Calculated properties

DFT (PBEsol) gives ordered In0.25Ga0.25Sc0.5N (P3m1, no. 156) a cell volume of 110.1 Å³, a number of atoms in the cell of 8 and a volume per atom of 13.76 Å³.

HSE06 hybrid DFT predicts that Zr3C2 (zirconium carbide) (P4/mbm, no. 127) has a unit cell volume (10 atoms) of 134.4 Å³ and a volume per atom of 13.44 Å³.

WC gives the Ta-W-Al compound Ta3W2Al5 (P4/mmm, no. 123) a unit cell volume (Z = 1) of 159.8 Å³.

r2SCAN meta-GGA predicts that SrLaRu4As4 (strontium lanthanum ruthenium arsenide) (P4/mmm, no. 123) has a volume of the conventional unit cell (10 atoms) of 195.2 Å³.

r2SCAN meta-GGA predicts that ZrMoN2 (P-6m2) has a volume of the conventional unit cell (Z = 1) of 51.25 Å³.

r2SCAN meta-GGA gives the Zr-In compound Zr3In (Pm-3n, no. 223) a unit cell volume of 179.8 Å³ and a number of atoms in the cell of 8.

r2SCAN meta-GGA gives PtF3 (platinum fluoride) (P321, no. 150) a volume of the unit cell of 192.9 Å³ and a number of atoms in the cell of 12.

revPBE+D3 gives AgBiP2Se6 (R-3) a conventional cell volume (hexagonal axes) of 1430 Å³ and a number of formula units Z of 6.

DFT (PBE) gives MgGa2Te4 (magnesium gallium telluride) (I-4, no. 82) a unit-cell volume of 468.0 Å³ and a number of formula units Z of 2.

SevenNet-0 (machine-learned potential) gives Mg2ZrMoN4 (magnesium zirconium molybdenum nitride) (P2/m, no. 10) a cell volume (8 atoms) of 86.38 Å³.

DFT (PBEsol) gives the Sr-Mg-Zn compound SrMgZn2 (R-3m, no. 166) a conventional cell volume (hexagonal axes) of 295.4 Å³, a number of formula units Z of 3 and a volume per atom of 24.62 Å³.

r²SCAN+U predicts that Ba6FeO7 (barium iron oxide) (Immm, no. 71) has a unit cell volume of 552.4 Å³ and a number of atoms in the cell of 28.

r2SCAN meta-GGA gives NbFeSb (niobium iron antimonide) (F-43m, no. 216) a cell volume of 208.0 Å³, a number of formula units Z of 4 and a volume per atom of 17.33 Å³.

r2SCAN meta-GGA predicts that simple cubic Sn has a volume of the unit cell (1 atom) of 28.53 Å³ and a volume per atom of 28.53 Å³.

DFT (PBEsol) predicts that Ta3NbN2 (P3m1) has a unit-cell volume of 79.58 Å³ and a number of formula units Z of 1.

r²SCAN+rVV10 predicts that Cs2Au3TlAs2 (cesium gold thallium arsenide) (R-3m, no. 166) has a unit-cell volume (hexagonal axes, 24 atoms) of 740.4 Å³ and a volume per atom of 30.85 Å³.

r²SCAN+rVV10 predicts that Rb2HgPdBr6 (I4/mmm) has a unit cell volume of 645.4 Å³ and a number of atoms in the cell of 20.

r2SCAN meta-GGA gives the Ni-Cd-Tl-Sn compound Ni6Cd2TlSn2 (R-3m, no. 166) a cell volume V (hexagonal axes, Z = 6) of 1072 Å³.

r²SCAN+rVV10 gives hexagonal LiZnSb (P63mc) a unit cell volume (6 atoms) of 120.0 Å³.

r2SCAN meta-GGA gives SrNi4Ge4 (strontium nickel germanide) (I4/m, no. 87) a volume of the unit cell (Z = 2) of 289.6 Å³.

PET-OMat-S+D3(BJ) (machine-learned potential) predicts that Hf3TiO8 (P-43m) has a conventional cell volume of 128.3 Å³ and a number of formula units Z of 1.

PET-OMAD-S (machine-learned potential) gives InGa2As3 (indium gallium arsenide) (I-4m2, no. 119) a unit cell volume of 294.0 Å³ and a number of formula units Z of 2.

DFT (PBE) predicts that Al2NP (P3m1, no. 156) has a unit cell volume (4 atoms) of 61.00 Å³.

DFT-LDA gives Cd3Ir2Ag (P4/mmm) a volume of the unit cell of 97.81 Å³ and a number of formula units Z of 1.